## monoclinic Ge1 Na1 Np1 O5 (C2/c)
r2SCAN+U results
volume of the unit cell: 466.2 Å³
number of atoms in the cell: 32
volume per atom: 14.57 Å³